DFT results

DFT-LDA gives VPO5 in #129 (remark: doubtful: it relaxed to a cell whose proportions differ from the given one's by over 8%) a unit cell volume (14 atoms) of 151.7 Å³ and a volume per atom of 10.84 Å³.
DFT (r2SCAN) gives Rh4Zn5Ge in #12 a unit cell volume (20 atoms) of 272.0 Å³.
DFT (PBEsol) gives MoCo3Si3Ge in P1 a unit cell volume of 96.39 Å³ and a number of formula units Z of 1.
DFT (r2SCAN) gives Sc2PdPt2Zn in #72 a unit cell volume (Z = 4) of 416.6 Å³.
DFT (r2SCAN) predicts that Cd4SnSe2Te3 in R3m has a unit cell volume (hexagonal axes) of 802.0 Å³ and a number of formula units Z of 3.
DFT (r2SCAN) predicts that PdNiSi2 in #31 has a unit cell volume of 107.3 Å³, a number of formula units Z of 2 and a volume per atom of 13.41 Å³.
DFT (PBEsol) gives VFe8 in I4/mmm (remark: doubtful) a unit cell volume (Z = 2) of 198.7 Å³.
DFT (r2SCAN) gives Dy2SnS5 in Pbam a unit cell volume of 332.3 Å³ and a number of formula units Z of 2.
OFR2 gives ScZn2Si in #123 a unit cell volume (Z = 1) of 61.81 Å³ and a volume per atom of 15.45 Å³.
PET-OMAD-S (machine-learned potential) predicts that InCu2Ga in P4/mmm has a unit cell volume of 60.11 Å³, a number of formula units Z of 1 and a volume per atom of 15.03 Å³.
DFT (r2SCAN) predicts that HoFe6Ga6 in #71 has a unit cell volume (Z = 2) of 367.6 Å³.
DFT (PBE) gives CsRbPtCl6 in F-43m a unit cell volume (36 atoms) of 1126 Å³ and a volume per atom of 31.27 Å³.
DFT (PBEsol) gives HfTaNi2Ge4 in #99 a unit cell volume of 119.8 Å³, a number of formula units Z of 1 and a volume per atom of 14.97 Å³.
DFT (r2SCAN) predicts that In4AlN3P2 in #8 has a unit cell volume of 355.1 Å³ and a number of atoms in the cell of 20.
DFT (PBEsol) gives Pd2NiSn in Pmmn a unit cell volume (8 atoms) of 117.4 Å³.
DFT (PBEsol) predicts that Mn2CoIn in #216 (remark: doubtful) has a unit cell volume of 212.5 Å³, a number of atoms in the cell of 16 and a volume per atom of 13.28 Å³.